Pd₂₃ZnSb₁₂Te₁₂ [R3] | DFT-r2SCAN | calculated density 8.93 g/cm³ | ΔE vs. competing phases 25 meV atom⁻¹ | cohesive energy per atom 3.59 eV atom⁻¹ | total density of states (TDOS) at EF 0.42 per eV per atom
amorphous Ta₀.₅Ti₀.₃₇Nb₀.₁₃O₂.₃₁₅ | r²SCAN+rVV10 (remark: a learned potential made the glass) | mass density (ρ) 6.059 g/cm³ | Young's modulus of elasticity 103 GPa | mean coordination of the cations 5.68 | bond length (mean) 1.956 Å | formation energy per atom -3.09 eV atom⁻¹